DFT results

At the rev-vdW-DF2 level, GeSb2Se4 in R3m shows a conventional cell volume (hexagonal axes, 21 atoms) of 546.1 Å³.
At the DFT (PBEsol) level, Ti5NbCu6 in Immm shows a conventional cell volume (24 atoms) of 336.2 Å³.
At the DFT (r2SCAN) level, Ba2NiFeO6 in P4/mmm shows a conventional cell volume of 120.7 Å³, a number of atoms in the cell of 10 and a volume per atom of 12.07 Å³.
According to DFT-LDA, Ba2SrMgTe4 in P2/m has a conventional cell volume (Z = 1) of 283.3 Å³.
At the rev-vdW-DF2 level, SrCP2 in R-3m shows a conventional cell volume (hexagonal axes) of 366.5 Å³ and a number of formula units Z of 3.
At the hybrid DFT (HSE06) level, SrMgSbH in P3m1 shows a conventional cell volume of 93.76 Å³ and a number of formula units Z of 1.
At the DFT (r2SCAN) level, V4CoNi3Cu4 in P-1 shows a conventional cell volume of 280.6 Å³, a number of atoms in the cell of 24 and a volume per atom of 11.69 Å³.
At the r2SCAN+rVV10 level, Li2Ba6Cd2S9 in P3m1 shows a conventional cell volume (Z = 1) of 535.6 Å³ and a volume per atom of 28.19 Å³.